Computed values

Compound	Symmetry	System	Theory	Remark	Result	measured
Zn3Mn4GeN8	R3m	j: 1.1, double counting: fixed, bands: r2scan, kelvin: 600, wavelength: 5000	r²SCAN+DMFT at 600 K with J = 1.1 eV, no U on the anions and a fixed double counting, paramagnetic, from the conductivity under 0.5 eV	-	ħω_p (DMFT, σ(ω) integrated from 0 to 0.5 eV) 2.23 eV	-
HfNi2Pt	Cmcm, no. 63	-	r2SCAN	-	plasma frequency 2.40 eV; rms Fermi velocity ⟨v_F²⟩^(1/2) 3.32 ×10⁵ m/s; electrical resistivity times electron MFP 38.3 ×10⁻¹⁶ Ω m²; plasma frequency along the direction where it is lowest 2.05 eV; largest principal value of ωp 2.82 eV; best-axis ρλ 22.1 ×10⁻¹⁶ Ω m²	-
Ca2BiF	P4/nmm, no. 129	-	r2SCAN	-	computed Eg (direct) 0.94 eV	-
Ba4CePu3O12	Im-3m, no. 229	-	r2SCAN	-	absolute value of the spin moment μS at the Pu site (SOC included) 3.39 μ_B	-
orthorhombic CsPbBr3	-	-	SCAN	-	lattice parameter a 8.423 Å; lattice parameter b 11.766 Å; length of lattice vector c 8.076 Å	a = 5.874 Å (perovskite, on the paper's own axes)
Cd4TeSe3	Pmm2	Te on Cd's site, site 1a at 0 0 0	r²SCAN+rVV10 with HSE06 band edges	-	no. of unpaired electrons for defect charge +2 0.00; no. of unpaired electrons for defect charge +1 1; no. of unpaired electrons for defect charge 0 0.00	-
C12H20Cl8N2Ni3O2	P-1	-	r²SCAN+rVV10	-	distance to the convex hull 107 meV per atom; cohesive energy of the solid 4.31 eV atom⁻¹; volumetric mass density 2.08 g/cm³	-
Sc2CoZn3	R-3m, no. 166	-	r2SCAN	-	average volume of scandium atoms by Bader partitioning 12.0 Å^3; average volume of cobalt atoms by Bader partitioning 18.2 Å^3; average volume of zinc atoms by Bader partitioning 17.5 Å^3	-
Ba2Au3Al4Si	P-4m2, no. 115	-	r2SCAN	-	occupation n_5p per Ba atom 5.9; normalized first moment of the occupied Ba 5p projected density of states about EF -13.30 eV; occupation n_5d per Au atom 9.6; normalized first moment of the occupied Au 5d projected density of states about EF -5.20 eV; occupation n_3p per Al atom 2.4; normalized first moment of the occupied Al 3p projected density of states about EF -3.00 eV	-
ordered Cs1.5Na0.5NpS3	C2/m, no. 12	-	r²SCAN+rVV10	-	occupation n_5p per Cs atom 5.9; centroid of the occupied Cs 5p PDOS (E_VBM = 0) -8.43 eV; occupation n_6d per Np atom 2.3; occupation n_5f per Np atom 3.9; centroid of the occupied Np 5f PDOS (E_VBM = 0) -0.69 eV; occupation n_3p per S atom 4.8	-
La2AuZn7	P-4m2, no. 115	-	r2SCAN	-	5d-projected local density of states at the Fermi level per eV per lanthanum atom 1.95; 4f-projected local density of states at the Fermi level per eV per lanthanum atom 0.12; 5d-projected local density of states at the Fermi level per eV per gold atom 0.097; 3d-projected local density of states at the Fermi level per eV per zinc atom 0.013	-
La2Ni5C3	P4/mbm, no. 127	-	r²SCAN with spin–orbit coupling	The undoped crystal's own electrons and holes change the coefficient by 10 μV/K or more up to 10²¹ per cm³ at 300 K, up to 10²¹ at 600 K and up to 10²¹ at 900 K, and the second set's often at heavier doping and lower temperature too. Those values hang on the overlap, and on giving electrons and holes the same relaxation time. r2SCAN can close a real gap	ratio of electrical conductivity to relaxation time at 300 K without doping 22 ×10¹⁸ per Ω m s; ratio of electrical conductivity to relaxation time at 600 K without doping 33 ×10¹⁸ per Ω m s; ratio of electrical conductivity to relaxation time at 900 K without doping 46 ×10¹⁸ per Ω m s	-
SnH4	C2/c, no. 15	-	HSE06+BSE	-	Eb (lowest direct exciton) 1.270 eV; E_opt (first bright exciton) 5.414 eV; refractive index n at 589 nm with electron-hole interaction 1.854	-
SrCa2NpN4	Imma, no. 74	-	r2SCAN	-	electron density-of-states effective mass 9.0 mₑ; 300 K effective density of conduction-band states NC 6.8e+20 cm⁻³; energy separation to the next conduction band of the same spin 0.00 eV; valence-band hole effective mass 0.96 mₑ; hole density-of-states effective mass 0.93 mₑ; effective DOS Nv (T = 300 K) 2.3e+19 cm⁻³	-
Nb7O13	P-1, no. 2	-	r2SCAN	-	magnetic moment 0.0 μB per atom	-
SmZn3	Pnma, no. 62	-	r2SCAN	-	colour parameter L* 78; CIE a* 2; b* 0.00; colour coordinate C* (CIELAB) 2	-
Y2Ni3Si	P63/mmc, no. 194	-	r2SCAN	-	colour parameter L* 78; CIE a* -1; b* 0.00; colour coordinate C* (CIELAB) 1	-
Sc3InN4	Pm-3m	at 6 GPa	r2SCAN	-	lowest q = 0 optical phonon frequency ν_opt (minus sign if imaginary) 169.7 1/cm; lattice thermal conductivity (κxx + κyy + κzz)/3 at 300 K 26.04 W/m-K; average κL at 300 K (isotopically pure) 26.07 W/m-K	-
K3Cu3P2	R-3m, no. 166	Cu(P)^× defect, relative to the pure elements, supercell of 32 atoms	SevenNet-l3i5 (machine-learned potential)	-	energy of formation 2.4 eV	-
ordered Sr1.5Ca0.5Ge	Ibam, no. 72	-	r²SCAN shifted to the HSE06 gap	-	computed onset–gap separation (E_onset − E_gap) 0.24 eV; direct absorption edge (α = 10 μm⁻¹) 1.36 eV; optical absorption coefficient for vertical transitions at a wavelength of 589 nm 49 per μm; photovoltaic efficiency limit of a 0.5 μm film from direct optical transitions 21.5 %	-
Ba2Au4Ga3Sb	P-4m2, no. 115	-	r2SCAN	-	occupation n_4p per Ga atom 2.4; normalized first moment of the occupied Ga 4p projected density of states about EF -3.00 eV; occupation n_5s per Sb atom 1.7; normalized first moment of the occupied Sb 5s projected density of states about EF -9.55 eV; occupation n_5p per Sb atom 3.8; normalized first moment of the occupied Sb 5p projected density of states about EF -3.28 eV	-
La2CuPdO6	R-3, no. 148	-	HSE06	-	maximum absolute local magnetic moment on Cu (atomic-sphere integration) 0.77 μ_B	-
AgTiMoO6	P1, no. 1	-	r2SCAN	-	band gap pressure coefficient -23.9 meV/GPa; computed hydrostatic deformation potential of the gap (dE_g/dlnV) 1.97 eV; computed logarithmic volume derivative of the minimum direct bandgap 0.21 eV; logarithmic volume derivative of the magnetic moment 0.14; incompressibility K 82.2 GPa	-
Sn2Si3C3	Pm, no. 6	-	LDA	-	E_form 0.4 eV atom⁻¹	-
glassy Si3C2 (2.468 g/cm3)	-	-	r²SCAN+rVV10	a learned potential made the glass	harmonic heat capacity at 100 K 0.205 J/(g K); harmonic heat capacity at 150 K 0.381 J/(g K); harmonic heat capacity at 200 K 0.535 J/(g K); harmonic heat capacity at 250 K 0.660 J/(g K); harmonic heat capacity at 300 K 0.757 J/(g K); harmonic heat capacity at 400 K 0.889 J/(g K)	-
Pb2Sn3O8	C2/m, no. 12	fixed Ca2Sn3O8 cell	HSE06	-	computed smallest direct gap 3.341 eV	-
TlV5Se8	Cm, no. 8	-	r²SCAN, harmonic	-	maximum phonon wavenumber at the r2SCAN level 307 1/cm; lowest r2SCAN vibrational frequency among modes that double the unit cell (negative for an imaginary mode) 16 1/cm; band-edge frequency ratio f_upper/f_lower of the first phononic bandgap calculated with r2SCAN (1 if no gap exists) 1; one-dimensional root-mean-square displacement of thallium at 0 K from r2SCAN 0.0561 Å; r2SCAN Tl-projected mean phonon frequency ⟨ω⟩ 30 1/cm; average force constant of the Tl atoms from the r2SCAN meta-GGA 14 N/m	-
Sr4SbAsI2	P2/m, no. 10	-	r²SCAN+rVV10	-	principal component of the electric field gradient at the antimony site 5.31 ×10²¹ V/m²; ηQ(Sb) 0.58; Sb quadrupolar coupling constant CQ (absolute value) 69.8 MHz; highest pure quadrupole resonance frequency of antimony 19.8 MHz; principal component of the electric field gradient at the arsenic site 3.83 ×10²¹ V/m²; ηQ(As) 0.54	-
Cs2AuH2	Cmce, no. 64	(401) facet	r²SCAN+rVV10	-	surface energy per unit area 0.2 J/m^2	-
Zr4C2SbP	P-6m2	-	r2SCAN	-	imaginary part of the dielectric constant due to interband transitions at 0.5 eV 60; imaginary part of the dielectric constant due to interband transitions at 0.75 eV 46; imaginary part of the dielectric constant due to interband transitions at 1 eV 40; imaginary part of the dielectric constant due to interband transitions at 1.25 eV 42; imaginary part of the dielectric constant due to interband transitions at 1.5 eV 23; imaginary part of the dielectric constant due to interband transitions at 2 eV 16	-
ScSi (010)/InSbS3 (001)	-	-	r²SCAN+rVV10 with HSE06 band edges	this method failed a lab check: a barrier's change between two metals on one substrate	electron injection barrier -0.03 eV; hole injection barrier 2.18 eV	-
Re (0001) coating on Pd2Si (0001) (Fe2P structure)	-	-	r²SCAN+rVV10	-	work of separation W_sep 3.46 J/m^2; min(W_sep, 2γ_metal) 3.46 J/m^2; contact angle 86 degrees; interfacial distance 1.99 Å	-